Simulation summary

[r2SCAN meta-GGA] HfCu2 (P6/mmm): width of the hyperbolic region = 0.00 eV, mean imaginary part of the interband dielectric function from 800 to 2500 nm = 47
[r2SCAN meta-GGA] Mg2Ga (Pnma): width of the hyperbolic region = 0.00 eV, mean imaginary part of the interband dielectric function from 800 to 2500 nm = 39
[r2SCAN meta-GGA] Nb5Te (Cmmm, No. 65): width of the hyperbolic region = 0.00 eV, mean imaginary part of the interband dielectric function from 800 to 2500 nm = 53
[r2SCAN meta-GGA] Ca2GePt3 (R-3m, No. 166): width of the hyperbolic region = 0.00 eV, mean imaginary part of the interband dielectric function from 800 to 2500 nm = 39